Simulation summary

We ran PBE on Ga₅AlP₆ in Pm and found that its unit cell volume (12 atoms) is 250.2 Å³. We ran r2SCAN on TiW in Fd-3m and found that its cell volume (Z = 8) is 256.6 Å³.